Computed values

* Tl₄CdI₆ (P4/mnc): r2SCANh unit-cell volume 850.3 Å³, number of formula units Z 2
* InGa₂AlAs₄ (I4̄): DFT-PBEsol unit-cell volume (16 atoms) 384.2 Å³